First-principles data

When orthorhombic K₃PuSi₂O₇ (Cmcm) is calculated with r2SCAN, the size of the spin moment per plutonium atom with spin-orbit interaction included is 4.27 Bohr magnetons and the net μ_spin (SOC) is 4.86 μB per formula unit.
When monoclinic C₁₈H₁₆BNO₄ (Cc) is calculated with r2SCAN+rVV10, the E_hull is 188 meV atom⁻¹, the energy of cohesion is 5.25 eV atom⁻¹ and the ρ_calc is 1.44 g/cm^3.
When tetragonal Tl₄UO₅ (I4/m) is calculated with r2SCAN shifted to the HSE06 gap, the long-wavelength index of refraction is 2.39, the ε_inf is 5.70, the n at 589 nm is 2.51, the long-wavelength birefringence is 0.006, the birefringence Δn at 589 nm is 0.003 and the optical absorption edge at 1 μm⁻¹ (direct transitions only) is 2.94 eV.
When a tin-on-silver antisite (SnAg) in orthorhombic Ag₂SnTeSe₂ (Cmc2₁) (growth conditions giving the lowest defect formation energy) is calculated with r2SCAN+rVV10 with HSE06 band edges (remark: further charges may be stable), the ΔE_f(q = +3) with the Fermi energy at the VBM is 0.62 eV, the ΔE_f(q = +2) with the Fermi energy at the VBM is 0.49 eV, the ΔE_f(q = +1) with the Fermi energy at the VBM is 0.14 eV and the ΔE_f(q = 0) with the Fermi energy at the VBM is 0.88 eV.
When BaCu2S2 (I4/mmm) is calculated with r2SCAN shifted to the HSE06 gap, the calculated offset of the absorption onset above the band gap is 0.00 eV, the optical absorption edge at 10 μm⁻¹ (direct transitions only) is 2.66 eV, the α_dir(589 nm) is 4.0 per μm and the theoretical maximum power conversion efficiency of a 0.5 μm thick solar cell from direct absorption is 32.1 %.
When ilmenite-type zinc metastannate (R3̄) (temp. 300 K) is calculated with r2SCAN, the κ_ph ∥ a is 7.7 W/(m·K), the b-direction phonon thermal conductivity k_ph is 7.7 W/(m·K) and the lattice thermal conductivity along the c axis is 5.9 W/(m·K).
We ran r2SCAN+D3(BJ) on monoclinic lutetium niobate (P2/c) and found that its V/N is 11.7 A^3/atom.
We ran r2SCAN on Sr2Pd3In2 (C2/m) and found that its mean atoms-in-molecules (AIM) basin volume for Sr is 20.0 Å³, its mean atoms-in-molecules (AIM) basin volume for Pd is 25.3 Å³ and its mean atoms-in-molecules (AIM) basin volume for In is 25.6 Å³.
We ran r2SCAN+rVV10 on Sb₂Te₃ monolayer supported on NiSi₂ (110) and found that its unrelaxed work of adhesion is 0.601 J/m², its interface distance d is 2.74 Å, its WF of the contact is 4.80 eV and its vacuum level shift on adding the 2D layer is -0.405 eV.
When elpasolite Cs₂NaScF₆ is calculated with r2SCAN, the modulus of rigidity (G) is 21.6 GPa, the elastic modulus (E) is 55.2 GPa, the ν is 0.28, the ρ_calc is 4.33 g/cm^3, the bulk modulus (K) is 41.0 GPa and the A_U is 0.19.
When cadmium-site gallium (GaCd) (site 3 of 4) in trigonal MgCd₄ZnTe₆ (P3m1) (substitution level 1/12) is calculated with HSE06, the calculated maximum gap around the Fermi energy is 1.264 eV and the calculated HOMO-LUMO gap is 0.000 eV.
When rhombohedral VRh₃Bi₁₂ (R3̄) is calculated with r2SCAN+rVV10, the V/N is 28.7 A^3/atom.
When hexagonal MoRu₃ (P6̄m2) is calculated with G₀W₀@r2SCAN, the G0W0 electron lifetime at 2 eV is 6.4 fs, the G0W0 electron inelastic scattering length at 2 eV is 3.09 nm, the G0W0 electron inelastic scattering length at 5 eV is 1.6 nm, the hot-hole lifetime at 2 eV (G0W0) is 5.9 fs and the hot-hole inelastic mean free path λ_h at 2 eV from one-shot GW is 2.0 nm.
We ran r2SCAN on tetragonal Ta₄FeAs (P4/mcc) and found that its principal EFG component V_zz at the Ta site is -16.3 ×10²¹ V/m², its (V_xx − V_yy)/V_zz at the Ta site is 0.99, its abs(C_Q) for Ta is 1249 MHz, its max. NQR freq. (Ta) is 239 MHz, its principal EFG component V_zz at the Fe site is 1.92 ×10²¹ V/m² and its (V_xx − V_yy)/V_zz at the Fe site is 0.00.
We ran r2SCAN+rVV10 on orthorhombic Sr₅Sn₂As₆ (Pbam) and found that its modulus of rigidity (G) is 26.7 GPa, its elastic modulus (E) is 66.9 GPa, its ν is 0.25, its ρ_calc is 5.00 g/cm^3, its bulk modulus (K) is 45.0 GPa and its A_U is 0.32.
We ran r2SCAN on orthorhombic Ce₂AuP₃ (Pnma) and found that its worst-axis resistivity scaling figure of merit ρ_0 × λ is 123 ×10⁻¹⁶ Ω m² and its transport spin polarisation is -2 %.
When HfNi2Ru4Zn (Amm2) (-2.25% biaxial strain in the (001) plane) is calculated with PBEsol, the density of states within about 0.2 eV of the Fermi energy is 0.893 states/eV per atom, the strain energy per atom is 15.16 meV atom⁻¹ and the mean in-plane normal stress in the tension-positive convention is -8.204 GPa.
When tetragonal Ni₂GaS₃ (I4̄m2) is calculated with r2SCAN, the total magnetic moment per atom is 0.00 μB per atom.
We ran r2SCAN on orthorhombic CaB₂Te₄ (Cccm) and found that its V/N is 27.0 A^3/atom.
We ran HSE06 on orthorhombic HgSnS₃ (C222₁) and found that its calculated bandgap energy is 2.06 eV.
We ran r2SCAN+U+rVV10 on trigonal RbVBr₃ (P3̄c1) and found that its conduction-band effective mass parallel to the ab plane is 22 m0 and its electron effective mass m_e* along the c direction is 15 m0.
We ran r2SCAN on rhombohedral Ta₃C₂Sb₂ (R3̄m) and found that its enthalpy of formation is -0.42 eV atom⁻¹.
When tetragonal Hf₂ZrGe₂(211) (P4/mbm) is calculated with r2SCAN, the work function Φ is 3.81 eV.
When monoclinic Cu₂ZnGeS₂Te₂ (C2) is calculated with PBEsol, the B_0 is 68 GPa.
When orthorhombic ScFe₄Si₂(120) (Pnnm) is calculated with r2SCAN, the specific surface energy is 2.16 J/m².
We ran r2SCAN+rVV10 on Ba2Zr3S8 (C2/m) and found that its density of states effective mass for electrons is 2.0 m0, its effective density of states for electrons at T = 300 K is 7.1e+19 per cm³, its E_CB2 − E_CB1 is 0.04 eV, its hole effective mass is 1.9 m0, its valence band DOS mass is 3.3 m0 and its effective density of states in the valence band at 300 K is 1.5e+20 per cm³.
We ran r2SCAN+rVV10 on non-crystalline indium zinc gallium magnesium oxide (In₀.₄Zn₀.₂₉Ga₀.₁₆Mg₀.₁₅O₁.₂₈) (remark: a learned potential made the glass) and found that its volumetric mass density is 5.832 g/cm^3, its elastic modulus (E) is 101.280 GPa, its mean cation coordination number is 4.818, its mean bond length is 2.054 Å and its energy of formation is -1.896 eV atom⁻¹.
We ran r2SCAN+rVV10 on Cs4Pm3YS8 (R-3m) and found that its enthalpy of formation is -2.15 eV atom⁻¹.
We ran r2SCAN on rhombohedral Y₃Au₄ (R3̄) and found that its enthalpy of formation is -0.93 eV atom⁻¹.
We ran r2SCAN shifted to the HSE06 gap on RbSi (I41/acd) and found that its long-wavelength index of refraction is 2.65, its ε_inf is 7.01, its n at 589 nm is 3.51, its long-wavelength birefringence is 0.021, its birefringence Δn at 589 nm is 0.013 and its optical absorption edge at 1 μm⁻¹ (direct transitions only) is 1.97 eV.
We ran r2SCAN on tetragonal Pd₃In₂ (I4/mmm) and found that its density of states within about 0.2 eV of the Fermi energy is 0.327 states/eV per atom.
When rhombohedral BiInSe₂ (R3̄m) is calculated with r2SCAN+rVV10, the ħω_p is 0.87 eV, the rms electron group velocity at E_F is 5.72 ×10⁵ m/s, the electrical resistivity times electron MFP is 388 ×10⁻¹⁶ Ω m², the lowest Drude plasma frequency is 0.78 eV, the largest intraband plasma frequency is 0.91 eV and the electrical resistivity times electron mean free path (ρ·λ) for transport along the best axis is 363 ×10⁻¹⁶ Ω m².